Simulation summary

HSE06 predicts that CsTbSiS4 (space group P2_12_12_1, orthorhombic) has a high-frequency dielectric constant of 4.22, an optical index n of 2.05, a birefringence δ of 0.192, a below-bandgap Fresnel reflectance of 0.119 and an electronic contribution to the polarizability of 22.9 Å³ per formula unit.
r²SCAN+SOC predicts that free holes in Sr2MgGe2O7 melilite (remark: The holes are so heavy that they may hop rather than move in bands, which the calculation assumes) has a S at carrier concentration 1e+18 cm⁻³ and T = 300 K of 828 μV/K, a S at carrier concentration 1e+19 cm⁻³ and T = 300 K of 630 μV/K, a S at carrier concentration 1e+20 cm⁻³ and T = 300 K of 432 μV/K and a S at carrier concentration 1e+21 cm⁻³ and T = 300 K of 236 μV/K.
r2SCAN gives Tb3Co11B4 (terbium cobalt boride) (space group P6/mmm, hexagonal) a formation energy relative to the convex hull of 41 meV per atom, a crystallographic density D_x of 9.14 g/cm³ and a total magnetic moment μ_tot excluding 4f electrons of 10.32 μB per formula unit.
PBEsol gives SiCO2Cl (space group C2/m, monoclinic) a cell volume per atom of 20.8 A^3/atom.
r²SCAN+U predicts that Cs5RbZnFeO5 (space group Cm, monoclinic) has an electron DOS effective mass of 0.28 m₀, a N_c at 300 K of 3.6e+18 cm^-3, an energy separation to the next conduction band of the same spin of 1.33 eV, an energy of the opposite-spin conduction band minimum above the CBM of 0.27 eV, a hole eff. mass of 35 m₀ and a density of states effective mass of holes of 12 m₀.
r2SCAN gives MgVB4 (magnesium vanadium boride) (space group Immm, orthorhombic) a Mg-site V_zz of 0.37 ×10²¹ V/m², a Mg-site field-gradient asymmetry parameter of 0.18, a size of the Mg NMR quadrupolar coupling C_Q of 1.76 MHz, a highest-frequency Mg NQR line of 0.525 MHz, a V-site V_zz of 0.82 ×10²¹ V/m² and a V-site field-gradient asymmetry parameter of 0.24.
r²SCAN shifted to the HSE06 gap predicts that K2Cu2(SO4)3 (space group P2_12_12_1, orthorhombic) has a threshold energy for direct absorption of 1 per micrometer of 3.81 eV, a calculated absorption onset relative to the band gap of 0.22 eV, a threshold energy for direct absorption of 10 per micrometer of 4.68 eV, an optical absorption coefficient for vertical transitions at a wavelength of 589 nm of 0.00 per μm and an ideal solar cell efficiency for a 0.5 μm thick absorber with direct absorption only of 0.2 %.
TM gives a (100) slab of Ca-Mg-Rh compound Ca2MgRh2 (space group P4/mbm, tetragonal) (film thickness 10.4 Å) an electronic DOS in a window of about ±0.2 eV centered on the Fermi energy of 0.499 states/eV per atom.
r2SCAN predicts that the Sc-Hf-Rh-Ga compound ScHfRhGa (space group P4mm, tetragonal) has a bare plasma frequency ω_pl of 4.17 eV, a root mean square (RMS) electron velocity on the Fermi surface of 4.91 ×10⁵ m/s, a ρ_0 × λ of 14.4 ×10⁻¹⁶ Ω m², a lowest plasma frequency ω_p of 4.07 eV, a max. plasma freq. of 4.22 eV and a best-axis ρλ of 13.9 ×10⁻¹⁶ Ω m².
r2SCAN gives the (02-21) surface of LaRhF6 (space group R-3) (remark: perhaps lowered by a distortion) a specific surface energy of 0.85 J m-2.
r²SCAN+U gives Na2NiAlF7 (sodium nickel aluminum fluoride) (space group Imma, orthorhombic) (remark: without LO-TO splitting) a highest-frequency Γ mode without LO–TO splitting of 644 cm⁻¹.
HSE06+BSE gives SrZn2F6 (strontium zinc fluoride) (space group C2/m, monoclinic) a binding energy of the first direct exciton of 1.865 eV, an E_X (lowest bright state) of 5.664 eV and a BSE refractive index at 589 nm of 1.525.